Task: estimate the r²SCAN+rVV10 result for SiC(100) [F-43m] on Si(100) [Fd-3m], fit 2.
Answer: shortest distance across 1.84 Å

Q: What does r²SCAN+rVV10 give for Pm-3m YAg(100) on Pnnm FeP2(010), fit 4?
A: The shortest distance across is 2.62 Å and the interface dipole is -1.97 eV.

Q: What does r²SCAN+rVV10 give for TaP(101) [I41md] on La2O3(110) [Ia-3]?
A: The shortest distance across is 1.91 Å and the interface dipole is 2.43 eV.

Q: What does r²SCAN+rVV10 give for P6/mmm SrPd5(0001) on P42/m La2Pd2O5(110)?
A: The shortest distance across is 2.12 Å and the interface dipole is 1.84 eV.

Q: What does r²SCAN+rVV10 give for Pt2Si(101) [I4/mmm] on GeF2(101) [P212121]?
A: The shortest distance across is 2.34 Å and the interface dipole is 1.26 eV.

Task: estimate the r²SCAN+rVV10 result for Y3Al5O12(110) [Ia-3d] on CdS(110) [F-43m].
Answer: shortest distance across 2.09 Å

Task: estimate the r²SCAN+rVV10 result for TaP(001) [I41md] on La4O4Se3(110) [Amm2].
Answer: shortest distance across 1.88 Å

Task: estimate the r²SCAN+rVV10 result for Cu6Sn5(001) [C2/c] on Y2SiO5(20-1) [C2/c].
Answer: shortest distance across 1.94 Å and interface dipole 0.858 eV

Q: What does r²SCAN+rVV10 give for C(100) [Fd-3m] on BaSrTi2O6(110) [I4mm] [perovskite (100)]?
A: The shortest distance across is 1.41 Å.

Q: What does r²SCAN+rVV10 give for LaAlO3(01-12) [R-3c] on MnSe(100) [Fm-3m]?
A: The shortest distance across is 1.98 Å.

Task: estimate the r²SCAN+rVV10 result for HgIn(01-12) [R-3m] on Ba3W2O9(01-12) [R-3c].
Answer: shortest distance across 2.45 Å and interface dipole 0.73 eV

Task: estimate the r²SCAN+rVV10 result for NbP(001) [I41md] on NdSe(100) [Fm-3m].
Answer: shortest distance across 2.61 Å

Task: estimate the r²SCAN+rVV10 result for Sc4C3(100) [I-43d] on Zr3GeO8(001) [I-42m].
Answer: shortest distance across 1.99 Å

Q: What does r²SCAN+rVV10 give for V3Ge(110) [Pm-3n] on BiTaO4(110) [Pnna]?
A: The shortest distance across is 1.89 Å and the interface dipole is -0.26 eV.

Task: estimate the r²SCAN+rVV10 result for I4/mmm NbPd3(001) on I-42m Cu2CdGeSe4(001).
Answer: shortest distance across 2.55 Å and interface dipole -0.224 eV

Task: estimate the r²SCAN+rVV10 result for Cu3Au(100) [Pm-3m] on ZnS(100) [F-43m], fit 2.
Answer: shortest distance across 2.29 Å and interface dipole -1.90 eV

Q: What does r²SCAN+rVV10 give for I-42d SiO2(100) on R-3c GaF3(10-14)?
A: The shortest distance across is 1.61 Å.

Q: What does r²SCAN+rVV10 give for TiRe(110) [Pm-3m] on Lu2O3(110) [Ia-3]?
A: The shortest distance across is 2.00 Å and the interface dipole is 3.26 eV.

Task: estimate the r²SCAN+rVV10 result for TaS2(0001) [P63/mmc] on BaSe(100) [Fm-3m].
Answer: shortest distance across 3.26 Å and interface dipole 1.52 eV

Q: What does r²SCAN+rVV10 give for WB(001) [I41/amd] on Ba3Nb2O8(0001) [R-3m]?
A: The shortest distance across is 3.27 Å and the interface dipole is 1.09 eV.

Q: What does r²SCAN+rVV10 give for TiSi2(010) [Cmcm] on CuAlTe2(110) [I-42d]?
A: The shortest distance across is 2.36 Å and the interface dipole is -0.950 eV.

Q: What does r²SCAN+rVV10 give for Mo2N(001) [I41/amd] on XeF3(11-1) [P21/c]?
A: The shortest distance across is 1.87 Å and the interface dipole is -3.38 eV.

Task: estimate the r²SCAN+rVV10 result for Fm-3m Al(100) on P42/mnm GeO2(100).
Answer: shortest distance across 1.72 Å and interface dipole -1.23 eV

Q: What does r²SCAN+rVV10 give for Li3NbO4(110) [I-43m] on Au2O3(110) [Fdd2]?
A: The shortest distance across is 1.90 Å and the interface dipole is -0.48 eV.

Task: estimate the r²SCAN+rVV10 result for Sn(110) [I41/amd] on CdSe(10-10) [P63mc].
Answer: shortest distance across 2.74 Å and interface dipole -0.327 eV

Q: What does r²SCAN+rVV10 give for Pb2ZrTiO6(110) [I4mm] [perovskite (100)] on MgAl2O4(100) [Fd-3m]?
A: The shortest distance across is 1.78 Å.

Task: estimate the r²SCAN+rVV10 result for Cu3NbS4(100) [P-43m] on ZrO2(001) [P42/nmc].
Answer: shortest distance across 1.88 Å

Q: What does r²SCAN+rVV10 give for NdTe(100) [Fm-3m] on AlN(10-10) [P63mc]?
A: The shortest distance across is 2.55 Å and the interface dipole is -0.391 eV.

Task: estimate the r²SCAN+rVV10 result for I4/mcm W5Si3(110) on Pm-3m CsBr(110).
Answer: shortest distance across 2.83 Å and interface dipole 2.39 eV

Task: estimate the r²SCAN+rVV10 result for ScSe(100) [Fm-3m] on MgAl2O4(110) [Fd-3m].
Answer: shortest distance across 2.02 Å and interface dipole -0.40 eV

Task: estimate the r²SCAN+rVV10 result for SrSn(010) [Cmcm] on Bi2Se3O10(100) [C2/c], fit 2.
Answer: shortest distance across 2.35 Å and interface dipole -3.14 eV

Q: What does r²SCAN+rVV10 give for P3221 SiO2(10-10) on Pnma SnSe(100)?
A: The shortest distance across is 2.00 Å.